Calculations on FrRb2Ag3As2 (R-3m) with r2SCAN+rVV10 yield a nearest neighbours (Ag–As) of 2.54 Å, a nearest neighbours (Rb–As) of 3.51 Å and a nearest neighbours (Fr–Rb) of 3.94 Å.